DFT results

r²SCAN run on Cs₂F₆MoTl (No. 225) finished: cell volume = 831.2 Å³, number of atoms in the cell = 40
PBEsol run on IrPdSi₄Ti₂ (No. 6) finished: cell volume (Z = 1) = 113.4 Å³, volume per atom = 14.18 Å³
LDA run on K2PdC2 (P-3m1) finished: cell volume = 109.6 Å³, number of formula units Z = 1
vdW-DF-cx run on CdSi (No. 63) finished: cell volume = 174.7 Å³, number of atoms in the cell = 8
r2SCAN+rVV10 run on CsF₆HfNa (No. 216) finished: cell volume = 654.5 Å³, number of formula units Z = 4
PBE run on CrPd₃ (No. 166) (remark: not the ground state) finished: cell volume (hexagonal axes) = 173.5 Å³, number of atoms in the cell = 12
rSCAN run on HfIrPdSc (No. 216) finished: cell volume (Z = 4) = 279.3 Å³
r²SCAN run on Hf3C2O (C2/m) finished: cell volume = 295.4 Å³, number of formula units Z = 4, volume per atom = 12.31 Å³